SnInScI6 (No. 149)
functional: r²SCAN+rVV10
average Sc Bader charge: 1.79 e
average In Bader charge: 0.68 e
average Sn Bader charge: 1.00 e
average I Bader charge: -0.58 e